Simulation summary

[DFT (r2SCAN)] LaYSc2Au4Ga4 [C2/m, monoclinic]: electronic DOS in a window of about ±0.4 eV centered on the Fermi energy = 0.433 states/eV per atom, Γ-point frequency of the computational cell's topmost phonon branch = 242.3 cm^-1, excess enthalpy over a mechanical mixture of P-3m1 YScAu2Ga2 and P-3m1 LaScAu2Ga2 = 9.944 meV per atom